rev-vdW-DF2 gives ZrTi2N3 (P-3m1) a cell volume (Z = 1) of 62.39 Å³.
vdW-DF3-opt1 gives intermetallic VNi (P2/m, no. 10) a cell volume of 68.89 Å³ and a number of atoms in the cell of 6.
MACE-MPA-0 (machine-learned potential) predicts that WMoCo6 (P-6m2) has a cell volume of 92.60 Å³ and a number of formula units Z of 1.
PET-MAD-S 1.6+D3(BJ) (machine-learned potential) gives orange mercury(II) iodide (I4<sub>1</sub>/amd, no. 141) a cell volume (Z = 16) of 1930 Å³.
AM05 gives intermetallic CoAu<sub>5</sub> (Cmmm, no. 65) (remark: not the ground state; doubtful: it relaxed to a cell whose proportions differ from the given one's by over 8%) a cell volume (12 atoms) of 195.2 Å³ and a volume per atom of 16.26 Å³.
r2SCAN predicts that ordered Zn<sub>0.25</sub>Cd<sub>0.75</sub>S<sub>0.25</sub>Te<sub>0.75</sub> (P3m1, no. 156) has a cell volume of 249.5 Å³ and a number of atoms in the cell of 8.
MS2 predicts that Ni<sub>2</sub>B (dinickel boride) (I4/mcm, no. 140) has a cell volume of 102.0 Å³, a number of formula units Z of 4 and a volume per atom of 8.500 Å³.
r²SCAN+rVV10 predicts that FeNbO4 (F222) has a cell volume (24 atoms) of 292.7 Å³ and a volume per atom of 12.20 Å³.